orthorhombic BaBF5 [Amm2] / DFT-r2SCAN / me*: 0.57 m_0